First-principles data

BaTi(AsO4)2 in #12 was studied in r2SCAN meta-GGA, where its nearest neighbours (As–O) equals 1.66 Å, its nearest neighbours (Ti–O) equals 1.90 Å and its nearest neighbours (Ba–O) equals 2.77 Å.

Within PET-OMAD-S (machine-learned potential), TaMo5 in #65 (+2% (001) biaxial strain, out-of-plane dimension fixed) is found to have a lowest optical phonon at the zone centre (negative if imaginary) of 145.4 cm⁻¹.

BaPtGa4 in #51 was studied in r2SCAN meta-GGA, where its plasma frequency equals 4.03 eV, its rms Fermi velocity equals 6.98 ×10⁵ m/s, its resistivity times mean free path equals 22.1 ×10⁻¹⁶ Ω m², its lowest plasma frequency equals 3.80 eV, its highest plasma frequency equals 4.32 eV and its resistivity times mean free path along best axis equals 20.3 ×10⁻¹⁶ Ω m².

CoAsO4 in C2/m (-1.2% biaxial strain in the (100) plane) was studied in r²SCAN+D3(BJ) (remark: without LO-TO splitting), where its highest zone-center phonon equals 706 cm-1.